compound  symmetry  case  measured  functional  result
zinc-blende ZnSe  #216  +1.5% biaxial strain parallel to (001)  unstrained ZnSe (F-43m): thermal conductivity = 18 W/(m K) (300 K, CVD material); unstrained ZnSe (sphalerite, F-43m): thermal conductivity = 19 W/(m K)  DFT (PBEsol)  lowest optical phonon at the zone centre (negative if imaginary) 203.8 cm⁻¹; mean lattice thermal conductivity at 300 K 17.93 W/(m K); lattice thermal conductivity across the c axis at 300 K 18.34 W/(m K); lattice thermal conductivity along the c axis at 300 K 17.12 W/(m K); mean lattice thermal conductivity at 300 K with a single isotope of each element 18.88 W/(m K)
TiMoAlC  #186  -  -  DFT (PBEsol)  lowest optical phonon at the zone centre (negative if imaginary) 88.17 cm⁻¹; resistivity from phonons at 300 K (in the basal plane) 18.32 μΩ cm; resistivity from phonons at 300 K (along c) 64.08 μΩ cm; electron-phonon coupling constant λ 0.301; electrons' mean free path at 300 K 6.883 nm
rock-salt NbC  #225  +0.8% biaxial strain parallel to (111)  -  DFT (r2SCAN)  lowest optical phonon at the zone centre (negative if imaginary) 498.3 cm⁻¹
α-quartz SiO2  -  -0.5% biaxial strain parallel to (0001)  -  PET-OMat-S (machine-learned potential)  lowest optical phonon at the zone centre (negative if imaginary) 121.0 cm⁻¹